DFT results

Compound	Symmetry	Theory	Curie temperature [K]	Mean-field ordering temperature [K]	θCW [K]	Magnon band width [meV]
Zr8FeGa2	C2/m	r2SCAN meta-GGA	21	32	32	55